Computed values

r²SCAN+rVV10 predicts that In2SnBr2Cl2 (C2/m, monoclinic) has a volume of 32 Å³/atom.

r²SCAN-L predicts that PbNb2S6 (lead niobium sulfide) (P-31m, trigonal) (with the lattice vectors of PbRu2S6) has a density of states within about 0.2 eV of the Fermi level of 0.548 states/eV per atom.

r²SCAN gives C15 YbRh2 a mean Bader charge (Yb) of 1.44 e and a mean Bader charge (Rh) of -0.72 e.

r²SCAN+rVV10 predicts that Ba4TiP4 (barium titanium phosphide) (P-43n, cubic) has an electrons per atom (filled shells, Ba 5p) of 6.0, a band centre from the valence band top (filled shells, Ba 5p) of -12.94 eV, an electrons per atom (filled shells, Ti 3d) of 2.8, a band centre from the valence band top (filled shells, Ti 3d) of -1.46 eV, an electrons per atom (filled shells, P 3p) of 4.6 and a band centre from the valence band top (filled shells, P 3p) of -1.20 eV.

LDA predicts that PbRu2O6 (lead ruthenium oxide) (P-31m, trigonal) has a formation energy of -1.4 eV/atom.

r²SCAN gives CrFeSb (F-43m) a reflectance (450 nm) of 47 %, a reflectance (550 nm) of 42 %, a reflectance (633 nm) of 41 % and a reflectance (650 nm) of 40 %.

r²SCAN+rVV10 gives C7H15N3O5 (P21) an energy above hull of 109 meV/atom, a cohesive energy of 4.45 eV/atom and a density of 1.54 g/cm³.

r²SCAN + SOC gives mobile holes (h⁺) in SmNbO4 (samarium niobium oxide) (C2/c, monoclinic) a Seebeck coefficient at 900 K (doping 1e+18 per cm³) of 814 μV/K, a Seebeck coefficient at 900 K (doping 1e+19 per cm³) of 616 μV/K, a Seebeck coefficient at 900 K (doping 1e+20 per cm³) of 418 μV/K and a Seebeck coefficient at 900 K (doping 1e+21 per cm³) of 228 μV/K.

Experiment gives BiSeBr (Pnma) an optical gap of 1.54 eV (light polarised E perpendicular to c). r²SCAN+D3(BJ) gives BiSeBr (P6_3mc, hexagonal) a calculated band gap of 1.6 eV.

r²SCAN+rVV10 predicts that LaCeSiCl2 (P3m1, trigonal) has a formation energy of -1.8 eV/atom.

r²SCAN predicts that HfTi2C (hafnium titanium carbide) (Cmmm, orthorhombic) has a reflectance (450 nm) of 44 %, a reflectance (550 nm) of 49 %, a reflectance (633 nm) of 55 % and a reflectance (650 nm) of 55 %.

r²SCAN gives the Er-Cu-Al compound Er6Cu16Al7 (Fm-3m, cubic) a volume of 16 Å³/atom.

r²SCAN predicts that the Hf-Rh-In compound HfRh4In3 (I4/mmm, tetragonal) has a unscreened plasma energy of free electrons of 4.14 eV, a least unscreened plasma energy over polarisations of 3.32 eV, a lowest plasmon of 13.39 eV, a sunlight absorbed by an opaque piece of 48 %, a daylight through a 10 nm film of 23 % and a width of hyperbolic range of 0.00 eV.

r²SCAN gives Mg2SeTe (P3m1, trigonal) (at 3 gigapascals) a lowest optical phonon at the zone centre (negative if imaginary) of 45.45 cm⁻¹, a mean lattice thermal conductivity at 300 K of 9.047 W/(m K), a lattice thermal conductivity across the c axis at 300 K of 9.548 W/(m K), a lattice thermal conductivity along the c axis at 300 K of 8.046 W/(m K) and a mean lattice thermal conductivity at 300 K with a single isotope of each element of 9.488 W/(m K).

r²SCAN+U predicts that TiTaO4 (titanium tantalum oxide) (I4_1md, tetragonal) has a bulk over shear modulus of 2.21, a longitudinal sound speed of 7.13 km/s, a transverse sound speed of 3.79 km/s, a mean sound speed of 4.24 km/s, a Debye temperature of 560 K and a minimum lattice thermal conductivity of 1.6 W/(m K).

r²SCAN gives the Sc-Ru-In compound Sc6RuIn3 (P2_1/m, monoclinic) an electrons per atom (filled shells, In 5p) of 2.6 and a band centre from the Fermi level (filled shells, In 5p) of -2.31 eV.

HSE06 + SOC gives free carriers (electrons) in CuAuTeSe3 (P2_1/m, monoclinic) a Seebeck coefficient at 900 K (doping 1e+18 per cm³) of -81 μV/K, a Seebeck coefficient at 900 K (doping 1e+19 per cm³) of -224 μV/K and a Seebeck coefficient at 900 K (doping 1e+20 per cm³) of -167 μV/K.

r²SCAN+rVV10 gives a ZrO2 (101) (P4_2/nmc)/Ba4Ta2O9 (0001) (P6_3/m) stack a work of separation of 0.34 J/m², a shortest distance across of 2.96 Å and an interface dipole of 0.11 eV.

r²SCAN predicts that chalcopyrite AgFeSe2 (I-42d) has a formation energy of -0.3 eV/atom.

rev-vdW-DF2 gives MgSc2S4 (magnesium scandium sulfide) (R-3m, rhombohedral) (applied [11-20]–[1-100] shear of +3.6%) an electron effective mass of 1.39 m_e.

HSE06 gives the Ti-Mo-Co compound Ti2Mo5Co (Pmmm, orthorhombic) a formation energy of -0.1 eV/atom.

r²SCAN predicts that Au6Sn12Ge (gold tin germanide) (R-3, rhombohedral) has a calculated band gap of 0.0 eV.

r²SCAN+rVV10 gives La6Ga2NF (Fm-3m, cubic) an interband ε2 (3 eV) of 6.5 and an interband ε2 (5 eV) of 7.8.

r²SCAN with HSE06 band edges predicts that Sc on In's site in ScIn(BO3)2 (R-3) (in the growth that favours it most) (remark: further charges may be stable) has a formation energy with Fermi level at valence band top (charge 0) of -0.05 eV.